Computed values

| Compound | Space group | Theory | Cell volume (Z = 4) [Å³] |
|---|---|---|---|
| ThSi | Pnma | revPBE | 196.5 |